DFT results

Calculations on Al2Ni9O12 in C2/m with r2SCAN+U yield a cell volume (Z = 2) of 422.7 Å³. With r2SCAN+rVV10, we obtain for C14H10F3NO in P-1 a cell volume (Z = 2) of 534.8 Å³. With SevenNet-0 (machine-learned potential), we obtain for AlCuLa4O8 in C2/m a cell volume of 387.8 Å³ and a number of formula units Z of 2. With BEEF-vdW, we obtain for CdAu3 in I4/mmm a cell volume of 154.1 Å³, a number of formula units Z of 2 and a volume per atom of 19.26 Å³.